{"compound": "SrGa2Se4", "space_group": "Cccm, #66", "system": "(011) surface, terminated by 2 Se over Ga, from the bulk band edges", "method": "r²SCAN+rVV10", "surface IP [eV]": 6.24}
{"compound": "Ba3Al4O9", "space_group": "P-1, #2", "system": "(001) surface, terminated by AlO over 2 O, from the bulk band edges", "method": "HSE06 hybrid DFT", "surface IP [eV]": 6.26}
{"compound": "HgCd2Te3", "space_group": "Cc, #9", "system": "(101) surface, terminated by HgCd2Te3 over HgCd2Te3, from the bulk band edges", "method": "HSE06 hybrid DFT", "surface IP [eV]": 5.57}
{"compound": "C9H6CoN6O2", "space_group": "C2/m, #12", "system": "(40-1) surface, terminated by N (out of C2H4N) over 3 N (out of C2N3), 2 C (out of C2N3), H2N, N, 2 O, C, C2H4 (out of C2H4N) and 2 C, from the bulk band edges", "method": "r²SCAN+rVV10", "surface IP [eV]": 5.69}
{"compound": "YZnAsS", "space_group": "R3m, #160", "system": "(11-20) surface", "method": "r²SCAN+rVV10", "surface IP [eV]": 4.56}
{"compound": "TiGeTe4", "space_group": "Cmc21", "system": "sheet, 1 layer", "method": "r²SCAN+D3(BJ)", "surface IP [eV]": 4.78}
{"compound": "HfPt3Se8", "space_group": "C2/m", "system": "sheet, 2 layers", "method": "HSE12s+SOC", "remark": "doubtful: this k-mesh is coarse for a metal", "surface IP [eV]": 5.71}
{"compound": "C4H14Br4N2Pb", "space_group": "P-1, #2", "system": "(-111) surface, terminated by Br over HBr, 4 H, H2Br, H, C, HBr, N and C2NH3, from the bulk band edges", "method": "HSE06 hybrid DFT", "surface IP [eV]": 6.32}
{"compound": "La3Au3Bi4", "space_group": "I-43d", "system": "(100) surface, ending in LaAu over 2 Bi, from the bulk band edges", "method": "r²SCAN+rVV10", "surface IP [eV]": 4.21}
{"compound": "SrFe3O(PO4)3", "space_group": "P2_1/m, #11", "system": "(10-1) surface, terminated by SrO over P, from the bulk band edges", "method": "HSE06 hybrid DFT", "surface IP [eV]": 6.99}
{"compound": "Pb3Zn2S5", "space_group": "C2/m", "system": "(010) surface, 6.1 Å film", "method": "HSE06 hybrid DFT", "surface IP [eV]": 5.43}
{"compound": "Ga2SnTe", "space_group": "I-42d", "system": "(110) surface, ending in half a plane of Ga2SnTe over Ga2SnTe and Ga2SnTe, from the bulk band edges", "method": "HSE06 hybrid DFT", "surface IP [eV]": 4.77}
{"compound": "Zn2Sn2SbAs3", "space_group": "C2", "system": "(001) surface, ending in half a plane of Sb over Zn, from the bulk band edges", "method": "r²SCAN+rVV10", "surface IP [eV]": 4.55}
{"compound": "Ca5Ga2Sb6", "space_group": "Pbam, #55", "system": "(010) surface, terminated by a half layer of Ca over Ca and Sb, from the bulk band edges", "method": "HSE06 hybrid DFT", "surface IP [eV]": 3.16}
{"compound": "double perovskite Sr2TmSbO6", "system": "(001) surface, terminated by O over 2 Sr, from the bulk band edges", "method": "HSE06 hybrid DFT", "remark": "4f levels left out", "surface IP [eV]": 5.35}
{"compound": "K2Na2HgAs2", "space_group": "R-3m, #166", "system": "(11-20) surface, 10.6 Å slab", "method": "r2SCAN meta-GGA", "surface IP [eV]": 3.25}
{"compound": "MgNiTa4O12", "space_group": "Cmmm, #65", "system": "(100) surface", "method": "r2SCAN meta-GGA", "surface IP [eV]": 7.31}
{"compound": "ordered Ba0.5Ca0.5Te2", "space_group": "P4/nbm, #125", "system": "(100) surface, 10.3 Å slab", "method": "r2SCAN meta-GGA", "surface IP [eV]": 4.86}
{"compound": "YBiO4", "space_group": "P2/c, #13", "system": "(11-1) surface", "method": "r2SCAN meta-GGA", "surface IP [eV]": 7.08}
{"compound": "NiRhF6", "space_group": "R-3", "system": "(01-12) surface, ending in half a plane of F over 2 F and NiRh, from the bulk band edges", "method": "r2SCAN meta-GGA", "surface IP [eV]": 8.31}
{"compound": "ZnBeTe2", "space_group": "I-42d, #122", "system": "(110) surface, terminated by Te over ZnBe, from the bulk band edges", "method": "r²SCAN+rVV10", "surface IP [eV]": 5.42}
{"compound": "BaCo2(PO4)2", "space_group": "R-3, #148", "system": "(0001) surface, terminated by a half layer of Ba over O, from the bulk band edges", "method": "r²SCAN+U", "surface IP [eV]": 4.27}
{"compound": "ordered CdTe0.25Se0.5S0.25", "space_group": "I-42m, #121", "system": "(110) surface, terminated by Cd over 2 Se, from the bulk band edges", "method": "HSE06 hybrid DFT", "surface IP [eV]": 6.13}
{"compound": "alpha-LiIO3", "system": "(10-10) surface, 9.4 Å slab", "method": "DFT (PBEsol)", "surface IP [eV]": 6.52}